compound, space group, method, result
B6 Nb1 Ta2, R-3m, PET-OMat-S (machine-learned potential), "volume of the conventional unit cell (hexagonal axes, 27 atoms) 250.0 Å³"
SnSi, P63/mmc, GFN1-xTB (tight binding), volume of the conventional unit cell 218.1 Å³; number of formula units Z 4